Simulation summary

r2SCAN run on Ni4Pd2Pt (#65) finished: CIELAB lightness = 86, redness (a*) = 1, CIE 1976 b* coordinate = 5, colour coordinate C* (CIELAB) = 5
r2SCAN run on Ba2Mg5Zn5 (Pmmm) (remark: metallic, and in good metals electrons carry most of the heat) finished: Wiedemann–Franz electronic thermal conductivity at 300 K = 27 W m⁻¹ K⁻¹, Pugh ratio (K/G) = 1.75, compressional wave velocity = 4.01 km s⁻¹, v_t = 2.28 km s⁻¹, mean acoustic wave velocity = 2.54 km s⁻¹, Debye temperature = 262 K, minimum lattice contribution to the thermal conductivity = 0.57 W m⁻¹ K⁻¹
r2SCAN run on NiMn2Te4 (#227) finished: unscreened plasma frequency = 3.01 eV, rms Fermi velocity ⟨v_F²⟩^(1/2) = 3.62 ×10⁵ m/s, figure of merit ρ_0λ = 23.2 ×10⁻¹⁶ Ω m², degree of spin polarization of the current = 56 %
HSE06 + spin-orbit coupling run on cubic perovskite lead zirconate, n-type conduction finished: Seebeck coefficient (1e+18 cm⁻³ doping, 300 K) = -443 μV K⁻¹, Seebeck coefficient (1e+19 cm⁻³ doping, 300 K) = -250 μV K⁻¹, Seebeck coefficient (1e+20 cm⁻³ doping, 300 K) = -91 μV K⁻¹, Seebeck coefficient (1e+21 cm⁻³ doping, 300 K) = -24 μV K⁻¹
r²SCAN+rVV10 run on CsCuO(110) on a Na2S(110) substrate finished: separation work = 0.247 J m-2, shortest interatomic distance across the interface = 2.25 Å, dipole potential step across the interface = -1.51 eV
r2SCAN run on ZrW5Mo6 (#71) finished: volume-normalized absorption cross section of a small nanosphere in water (400–700 nm) = 10 μm²/μm³, volume-normalized absorption cross section of a small nanosphere in water (700–1350 nm) = 4.1 μm²/μm³
r²SCAN+rVV10 run on MgO(100) on a Sr3SiO5(101) substrate finished: separation work = 0.961 J m-2, shortest interatomic distance across the interface = 2.00 Å, dipole potential step across the interface = 0.218 eV
r²SCAN+rVV10 run on K2YUS4 (#10) finished: magnitude of the U spin magnetic moment with spin-orbit coupling = 2.35 μB, net spin magnetisation including spin-orbit coupling = 2.88 μB per formula unit
HSE06 run on BaMgAg2V2O8 (#147) finished: unit-cell edge length a = 5.520 Å, c = 7.260 Å, mass density = 5.263 g/cm3, mean nearest-neighbor separation = 1.904 Å, shortest bond length from Ag to its first coordination sphere = 2.356 Å, distance from silver to the furthest atom in its first coordination sphere = 2.435 Å
PBE0 run on NiGa2S4 (C2/m), -3% uniaxial strain along [010] finished: largest single-site spin moment (m_max) = 1.551 μB
r²SCAN with HSE06 band edges run on La4Si2O7Se3 (#141), vanadium substituting for lanthanum, 16h position, fractional coordinates 0, 0.01, 0.33, optimal growth conditions for forming this defect finished: defect formation energy ΔH_D,q (q = 0, E_F = E_V) = 1.88 eV, defect formation energy ΔH_D,q (q = -1, E_F = E_V) = 2.93 eV, defect formation energy ΔH_D,q (q = -2, E_F = E_V) = 6.01 eV
r²SCAN+U+rVV10 run on NiTc2O8 (P-3m1) finished: V/N = 15 Å3/atom
HSE12s run on V2MoCr (#225), neutral vanadium-on-chromium antisite defect, 32-site supercell finished: DOS near E_F (about ±0.4 eV) = 0.872 states/eV per atom
HSE06+D3 run on Ca3Ga3TaSi2O14 (P321) finished: incompressibility = 116 GPa
r2SCAN run on GdMn2O5 (#55) finished: ΔE_f = -2.7 eV per atom
HSE06 + spin-orbit coupling run on Aurivillius-phase strontium bismuth tantalate (#36), n-type conduction finished: Seebeck coefficient (1e+18 cm⁻³ doping, 300 K) = -476 μV K⁻¹, Seebeck coefficient (1e+19 cm⁻³ doping, 300 K) = -280 μV K⁻¹, Seebeck coefficient (1e+20 cm⁻³ doping, 300 K) = -113 μV K⁻¹, Seebeck coefficient (1e+21 cm⁻³ doping, 300 K) = -32 μV K⁻¹
r²SCAN+rVV10 run on CsKSnF4 (#107) finished: electron effective mass in the ab plane = 0.84 m_0, effective electron mass in the c direction = 32 m_0
r2SCAN run on YZr2Ga2 (#127) finished: first-neighbor distance r(Ga–Ga) = 2.55 Å, nearest-neighbour Zr–Ga distance = 2.88 Å, nearest-neighbour Y–Ga distance = 3.00 Å
r2SCAN run on Ti2Mn2Sn (#65) finished: V/N = 17 Å3/atom
MACE-MPA-0 (machine-learned potential) run on La4PdAuSn8 (#8) finished: Hill shear modulus = 30.34 GPa, VRH Young's modulus = 78.54 GPa, Poisson's ratio (Voigt–Reuss–Hill average) = 0.294, longitudinal sound velocity v_l (polycrystalline) = 3.672 km s⁻¹, polycrystalline transverse sound velocity = 1.982 km s⁻¹, elastic Debye temperature θ_D = 217.5 K
r²SCAN+rVV10 run on sodalite-type zinc selenide finished: net magnetic moment μ = 0.0 μB per atom
DD-RSH-CAM run on Ruddlesden-Popper Ba2SnO4 (I4/mmm), K on Ba's site (remark: further charges may be stable) finished: (-1/0) charge transition level above the VBM = 1.83 eV, (-1/0) charge transition level below the CBM = 3.90 eV
r2SCAN run on InAl3Sb2P2 (P3m1), +1.5% uniaxial strain along [1-100], other dimensions held finished: lowest zone-center optical phonon frequency (negative if imaginary) = 42.79 cm-1
SevenNet-l3i5 (machine-learned potential) run on Hf4Ni3Au (#6) finished: incompressibility = 139 GPa
r2SCAN run on SrMg2V2O8 (I41cd) (remark: signs depend on the cell's orientation) finished: piezoelectric stress constant (e15) = -0.26 C m⁻², piezoelectric stress constant (e31) = -0.26 C m⁻², piezoelectric stress constant (e33) = -0.61 C m⁻²
r2SCAN run on PbHo2Te4 (#10) finished: modulus of rigidity (G) = 23 GPa, elastic modulus = 58 GPa
r²SCAN + spin-orbit coupling run on LaCuW2O8 (P-1) (remark: The undoped crystal's own electrons and holes change the coefficient by 10 μV/K or more up to 10¹⁸ per cm³ at 900 K, and the second set's often at heavier doping and lower temperature too. Those values hang on the gap, and on giving electrons and holes the same relaxation time. r2SCAN usually makes a gap too narrow. HSE06 gives these bands a gap of 2.63 eV) finished: undoped Seebeck coefficient along the best-conducting direction at 900 K = -554 μV K⁻¹, intrinsic S at T = 900 K along the principal axis with the second-largest σ = -735 μV K⁻¹, undoped Seebeck coefficient along the third-best conducting direction at 900 K = -384 μV K⁻¹
rVV10 run on defect chalcopyrite zinc thiogallate finished: ΔE_f = -0.8 eV per atom
HSE06 run on K2Ba3Cu2Sb2S10 (#12) finished: high-frequency dielectric constant ε_∞ = 5.30, refr. index = 2.30, birefringence = 0.277, below-gap reflectance = 0.156, high-frequency polarizability α_∞ = 66.9 Å³ per formula unit
r²SCAN with HSE06 band edges run on zincblende zinc oxide, hydrogen at an interstitial site (H_i), in the growth regime where the defect forms most readily finished: defect formation energy ΔH_D,q (q = 0, E_F = E_V) = 1.73 eV
r2SCAN run on AgZn2AlSe4 (#121) finished: centre wavenumber of the strongest Raman band = 169 cm-1, area % of the strongest Raman peak = 41, Raman scattering efficiency S of the strongest mode = 390 ×10⁻⁹ per cm per sr, combined scattering efficiency of all Raman-active modes = 950 ×10⁻⁹ per cm per sr, average electronic contribution to the dielectric constant = 6.34
r²SCAN+rVV10 run on CsCuTiSeS2 (#63) finished: net magnetic moment μ = 0.0 μB per atom